{"formula": "uranium dodecaboride (100)", "sg": "Fm-3m", "xc": "DFT-r2SCAN", "surface energy σ [J/m²]": 3.1}